r2SCAN predicts that Pt3Al2 [P-3m1] has a states at Fermi level with spin-orbit coupling of 0.62 per eV per atom and a cohesive energy with spin-orbit coupling of 5.41 eV/atom. vdW-DF3-opt2 predicts that In<sub>4</sub>HgPd [No. 123] has an energy of formation of -0.2 eV per atom. r2SCAN predicts that LaEuGe2O7 [C2] has a field gradient Vzz (La) of 21.0 ×10²¹ V/m², a field gradient's asymmetry (La) of 0.73, a quadrupole coupling size (La) of 105 MHz, a highest NQR line (La) of 21.2 MHz, a field gradient Vzz (Ge) of 6.66 ×10²¹ V/m² and a field gradient's asymmetry (Ge) of 0.21. r2SCAN predicts that LaCoAl [Pnma] has a volume of 19 Å³ per atom. r2SCAN gives CsSbS<sub>2</sub>O<sub>8</sub> [No. 19] a calculated band gap of 4.8 eV. HSE06 with spin–orbit coupling gives In<sub>x</sub>Al<sub>1−x</sub>As (x = 0.125)/GaAs<sub>1−x</sub>Sb<sub>x</sub> (x = 0.125) on GaAs(001) an electron barrier from the first layer into the second of -0.169 eV, a hole barrier from the first layer into the second of -0.644 eV, a calculated first layer's gap of 1.869 eV and a calculated second layer's gap of 1.057 eV. r2SCAN predicts that GeTe<sub>2</sub>O<sub>6</sub> [No. 14] has an electrons per atom (filled shells, Ge 4s) of 0.6, a band centre from the valence band top (filled shells, Ge 4s) of -7.74 eV, an electrons per atom (filled shells, Ge 4p) of 0.9, a band centre from the valence band top (filled shells, Ge 4p) of -4.72 eV, an electrons per atom (filled shells, Te 5s) of 1.4 and a band centre from the valence band top (filled shells, Te 5s) of -7.70 eV. PBEsol predicts that Na<sub>2</sub>Te [No. 129] has an energy of formation of -0.9 eV per atom. Measurements on Na2Te (Fm-3m) find a formation enthalpy of -349.4 kJ/mol (298 K). r2SCAN predicts that SnNi<sub>2</sub>Sb [No. 187] has a permittivity at 633 nm (ε1) of -2.0 and a permittivity at 633 nm (ε2) of 16. r²SCAN+U gives FeNa<sub>4</sub>O<sub>3</sub> [No. 9] a field gradient Vzz (Fe) of 6.64 ×10²¹ V/m² and a field gradient's asymmetry (Fe) of 0.88. r²SCAN with spin–orbit coupling predicts that PdIBr [No. 14] has a r2SCAN gap with the coupling of 0.81 eV. r²SCAN+rVV10 gives C<sub>13</sub>H<sub>13</sub>NOS [No. 4] a distance to the next valence band of 0.06 eV.